DFT results

- Sr2SnS3 in C2/m: HSE06 configurational energy (Immm ordering taken as zero) 11.00 meV/atom